With r2SCAN, we obtain for In2ZnRh2 (Immm) an unscreened free-electron (Drude) plasma energy of 5.74 eV, a lowest unscreened intraband plasma energy over electric-field directions of 4.14 eV, a lowest plasmon frequency of 13.26 eV, a negative of the ratio of the real to the imaginary part of the permittivity at 633 nm of 0.36, a total solar absorptance of an opaque surface of 41 % and a luminous transmittance of a 10 nm thick film of 36 %.
Calculations on Ga4AuCoSc2 (Amm2) with r2SCAN yield an unscreened free-electron (Drude) plasma energy of 3.66 eV, a lowest unscreened intraband plasma energy over electric-field directions of 2.78 eV, a lowest plasmon frequency of 14.54 eV, a total solar absorptance of an opaque surface of 45 %, a luminous transmittance of a 10 nm thick film of 21 % and a spectral width of the hyperbolic regime of 0.00 eV.
Calculations on PdMg2Y (Cmcm) with r2SCAN yield an unscreened free-electron (Drude) plasma energy of 3.70 eV, a lowest unscreened intraband plasma energy over electric-field directions of 2.95 eV, a lowest plasmon frequency of 11.09 eV, a negative of the ratio of the real to the imaginary part of the permittivity at 633 nm of 0.61, a total solar absorptance of an opaque surface of 33 % and a luminous transmittance of a 10 nm thick film of 28 %.
With r2SCAN, we obtain for Cu2LaNaP2 (P-3m1) an unscreened free-electron (Drude) plasma energy of 1.85 eV, a lowest unscreened intraband plasma energy over electric-field directions of 1.39 eV, a lowest plasmon frequency of 0.56 eV, a transparency bandwidth above the plasmon resonance of 0.28 eV, a total solar absorptance of an opaque surface of 63 % and a luminous transmittance of a 10 nm thick film of 38 %.